When Ge1 Ta1 (F-43m, No. 216) is calculated with DFT (PBEsol), the conventional cell volume is 192.9 Å³, the number of atoms in the cell is 8 and the volume per atom is 24.11 Å³.
When Ag2 Al9 Sr3 (Immm, No. 71) is calculated with r2SCAN meta-GGA, the conventional cell volume (Z = 2) is 605.4 Å³ and the volume per atom is 21.62 Å³.
We ran rigid-ion Morse (force field) on brookite TiO2 (Pbca) and found that its conventional cell volume (Z = 8) is 259.5 Å³.
When Co1 Mn1 P1 (P-62m, No. 189) is calculated with MACE-MPA-0 (machine-learned potential), the conventional cell volume is 100.9 Å³ and the number of atoms in the cell is 9.
We ran r2SCAN meta-GGA on Ge1 Ir1 Y2 (P21/m, No. 11) and found that its conventional cell volume is 179.4 Å³ and its number of formula units Z is 2.
When In1 Sc1 Zr1 (I4mm, No. 107) is calculated with r2SCAN+SOC, the conventional cell volume is 137.3 Å³, the number of atoms in the cell is 6 and the volume per atom is 22.89 Å³.
When A15 Cr3Ga is calculated with r2SCAN+D3, the conventional cell volume is 112.2 Å³ and the number of formula units Z is 2.
When Al3 As4 Ga1 In2 Sb2 (Cm, No. 8) is calculated with PET-OMat-S (machine-learned potential), the conventional cell volume is 664.3 Å³, the number of formula units Z is 2 and the volume per atom is 27.68 Å³.